Calculations on Sr₂Co(OH)₆ (P2₁/c, #14) with r²SCAN+U yield a distance between the nearest oxygen and hydrogen atoms of 0.97 Å, a distance between the nearest cobalt and oxygen atoms of 2.05 Å and a distance between the nearest strontium and oxygen atoms of 2.51 Å. With DFT (r2SCAN), we obtain for K₃Ag₂PbF₉ (P3̄m1, #164) a distance between the nearest lead and fluorine atoms of 2.22 Å, a distance between the nearest silver and fluorine atoms of 2.25 Å and a distance between the nearest potassium and fluorine atoms of 2.73 Å. Calculations on MnFeAl (P4/nmm, #129) with DFT (r2SCAN) yield a NN Fe–Fe separation of 2.45 Å, a distance between the nearest iron and aluminum atoms of 2.56 Å and a NN Mn–Mn separation of 2.61 Å. Calculations on ZrNbFe (Amm2, #38) with DFT (r2SCAN) yield a NN Fe–Fe separation of 2.53 Å, a distance between the nearest niobium and iron atoms of 2.59 Å, a NN Nb–Nb separation of 2.59 Å, a distance between the nearest zirconium and iron atoms of 2.98 Å and a distance between the nearest zirconium and niobium atoms of 3.04 Å. Calculations on Mn₄P₃ (C2/m, #12) with DFT (r2SCAN) yield a distance between the nearest manganese and phosphorus atoms of 2.29 Å. Calculations on NaAu₂Sb₂ (C2/m, #12) with r²SCAN+rVV10 yield a distance between the nearest gold and antimony atoms of 2.70 Å and a distance between the nearest sodium and gold atoms of 3.13 Å. Calculations on VPd₅Ag₂ (I4/mmm, #139) with DFT (r2SCAN) yield a NN Pd–Pd separation of 2.70 Å, a distance between the nearest vanadium and palladium atoms of 2.70 Å and a NN Ag–Ag separation of 2.81 Å. Calculations on BaSr₅O₆ (C2/m, #12) with DFT (r2SCAN) yield a distance between the nearest strontium and oxygen atoms of 2.53 Å and a distance between the nearest barium and oxygen atoms of 2.69 Å. Calculations on Ag4SnP10 (R3m) with DFT (r2SCAN) yield a NN P–P separation of 2.17 Å, a distance between the nearest silver and phosphorus atoms of 2.45 Å and a distance between the nearest tin and phosphorus atoms of 2.73 Å. With DFT (r2SCAN), we obtain for Sc₆Co₂Ga (Immm, #71) a NN Co–Co separation of 2.19 Å, a distance between the nearest scandium and cobalt atoms of 2.52 Å and a distance between the nearest scandium and gallium atoms of 2.81 Å. With r²SCAN+rVV10, we obtain for Li2CeI8 (C2/m) a distance between the nearest lithium and iodine atoms of 2.74 Å, a NN I–I separation of 2.78 Å and a distance between the nearest cerium and iodine atoms of 2.99 Å. Calculations on La₃Zn₄Al₄ (Immm, #71) with DFT (r2SCAN) yield a distance between the nearest zinc and aluminum atoms of 2.55 Å and a distance between the nearest lanthanum and zinc atoms of 3.24 Å. Calculations on Cs₃AgCo₂Br₈ (P3̄m1, #164) with r²SCAN+U+rVV10 yield a distance between the nearest cobalt and bromine atoms of 2.36 Å, a distance between the nearest silver and bromine atoms of 2.83 Å and a distance between the nearest cesium and bromine atoms of 3.45 Å. Calculations on CsHgTe₂ (Cccm, #66) with r²SCAN+rVV10 yield a distance between the nearest mercury and tellurium atoms of 2.86 Å and a distance between the nearest cesium and tellurium atoms of 3.85 Å. Calculations on La₃Ni₂Ga₄ (C2/m, #12) with DFT (r2SCAN) yield a distance between the nearest nickel and gallium atoms of 2.54 Å, a distance between the nearest lanthanum and gallium atoms of 2.99 Å and a distance between the nearest lanthanum and nickel atoms of 3.02 Å. Calculations on Ca₆In₂NS (Fm3̄m, #225) with r²SCAN+rVV10 yield a distance between the nearest calcium and nitrogen atoms of 2.40 Å, a distance between the nearest calcium and sulfur atoms of 2.72 Å and a distance between the nearest calcium and indium atoms of 3.62 Å.